Calculations on the beryllium–beryllium complex (Be_Ga–Be_Ga) in wurtzite GaN [P6_3mc] with hybrid DFT (HSE06) (remark: the host may rearrange around Be_Ga–Be_Ga(+1)) yield a net spin magnetic moment ms at defect charge +1 of 1 Bohr magnetons.
Calculations on substitutional boron on the aluminum site in wurtzite AlN [P6_3mc] with hybrid DFT (HSE06) yield a net spin magnetic moment ms at defect charge +1 of 1 Bohr magnetons and a net spin magnetic moment ms at defect charge 0 of 0 Bohr magnetons.
With hybrid DFT (HSE06), we obtain for the zirconium–vacancy complex (Zr_In–Vac_In) in bixbyite In2O3 [Ia-3] (remark: the host may rearrange around Zr_In–v_In(+1)) a net spin magnetic moment ms at defect charge +1 of 1 Bohr magnetons.
Calculations on N on O's site next to Si on Ge's site in rutile GeO2 [P42/mnm] with hybrid DFT (HSE06) (remark: N_O–Si_Ge(+5) may not be converged) yield a net spin magnetic moment ms at defect charge +5 of 0 Bohr magnetons.
Calculations on the silicon–titanium complex (Si_Zr–Ti_Zr) in monoclinic ZrO2 [P2_1/c] with hybrid DFT (HSE06) (remark: some electrons of Si_Zr–Ti_Zr(-2) may be the host's own; another spin is within 0.1 eV) yield a net spin magnetic moment ms at defect charge -2 of 0 Bohr magnetons.
Calculations on the fluorine–fluorine complex (F_i–F_i) in α-quartz SiO2 [P3_221] with hybrid DFT (HSE06) (remark: the host may rearrange around F_i–F_i(0)) yield a net spin magnetic moment ms at defect charge 0 of 0 Bohr magnetons.
With hybrid DFT (HSE06), we obtain for a tin vacancy defect in rutile SnO2 (remark: the host may rearrange around v_Sn(-1); v_Sn can rearrange into a lower defect) a net spin magnetic moment ms at defect charge -1 of 1 Bohr magnetons.
With hybrid DFT (HSE06), we obtain for the germanium–hydrogen complex (Ge_Si–H_i) in beta-Si3N4 a net spin magnetic moment ms at defect charge +1 of 0 Bohr magnetons and a net spin magnetic moment ms at defect charge -1 of 0 Bohr magnetons.
Calculations on the lithium–titanium complex (Li_Ga–Ti_Ga) in monoclinic Ga2O3 with hybrid DFT (HSE06) yield a net spin magnetic moment ms at defect charge +1 of 2 Bohr magnetons, a net spin magnetic moment ms at defect charge 0 of 1 Bohr magnetons and a net spin magnetic moment ms at defect charge -1 of 0 Bohr magnetons.
With hybrid DFT (HSE06), we obtain for substitutional carbon on the oxygen site in monoclinic HfO2 [P2_1/c] (remark: the host may rearrange around C_O(+6); C_O(+6) may not be converged) a net spin magnetic moment ms at defect charge +6 of 0 Bohr magnetons.
Calculations on the germanium–silicon complex (Ge_Al–Si_Al) in α-Al2O3 with hybrid DFT (HSE06) yield a net spin magnetic moment ms at defect charge +2 of 0 Bohr magnetons, a net spin magnetic moment ms at defect charge 0 of 0 Bohr magnetons and a net spin magnetic moment ms at defect charge -2 of 0 Bohr magnetons.
With hybrid DFT (HSE06), we obtain for the silicon–vacancy complex (Si_Ga–Vac_In) in InGaZnO4 [P2/m] (compositionally ordered alloy) (remark: Si_Ga–v_In can rearrange into a lower defect) a net spin magnetic moment ms at defect charge -1 of 1 Bohr magnetons and a net spin magnetic moment ms at defect charge -2 of 0 Bohr magnetons.
With hybrid DFT (HSE06), we obtain for a carbon-vacancy complex (C_Si–Vac_Si) in c-Si a net spin magnetic moment ms at defect charge +1 of 1 Bohr magnetons and a net spin magnetic moment ms at defect charge -1 of 1 Bohr magnetons.
With hybrid DFT (HSE06), we obtain for Ga on As's site next to Sn on Ga's site in zinc-blende GaAs [F-43m] (remark: Ga_As–Sn_Ga(+1) can rearrange into a lower defect; another spin is within 0.1 eV) a net spin magnetic moment ms at defect charge +1 of 2 Bohr magnetons.
Calculations on the lanthanum–silicon complex (La_Hf–Si_Hf) in ordered Hf0.5Zr0.5O2 [Pc] (compositionally ordered alloy) with hybrid DFT (HSE06) (remark: the host may rearrange around La_Hf–Si_Hf(+2)) yield a net spin magnetic moment ms at defect charge +2 of 3 Bohr magnetons.
With hybrid DFT (HSE06), we obtain for a silicon-vacancy complex (Si_Ge–Vac_Ge) in alpha-Ge a net spin magnetic moment ms at defect charge -3 of 1 Bohr magnetons.